Simulation summary

1. Zn5HgO6 (No. 12): SevenNet-l3i5 (machine-learned potential) (remark: without LO-TO splitting) highest optical phonon frequency at Γ 462 cm-1
2. Cd3HgSeTe3 (No. 156): Stillinger-Weber (force field) Voigt–Reuss–Hill shear modulus 20.32 GPa, modulus of elasticity (Hill average) 53.01 GPa, C11 73.64 GPa, C12 32.36 GPa, C13 29.03 GPa, C33 77.58 GPa
3. Cd2Br3F (No. 12): r2SCAN+rVV10 shifted to the HSE06 gap long-wavelength index of refraction 1.84, high-frequency dielectric constant 3.40, n(589 nm) 1.89, long-wavelength refractive-index anisotropy 0.018, birefringence (λ = 589 nm) 0.021, Abbe number 28
4. GaOF (No. 92), 600 K: r²SCAN median velocity of phonons carrying heat along the best-conducting direction 3.0 km s⁻¹, median phonon lifetime (heat-carrying modes, κ_max direction) 3.2 ps